First-principles data

1. Sc3Hf4Zr2 (space group P-1): r2SCAN resistivity–mean free path product along the worst axis 35.7 ×10⁻¹⁶ Ω m²
2. Fe1 O3 Sc1 (space group No. 62): r2SCAN+U density of states effective mass for electrons 3.0 m0, effective density of states in the conduction band at 300 K 1.3e+20 cm^-3, gap to the next-higher conduction band in the same spin channel 0.05 eV, hole effective mass m_h* 1.7 m0, density of states effective mass of holes 4.4 m0, effective density of states at the valence band edge at 300 K 2.3e+20 cm^-3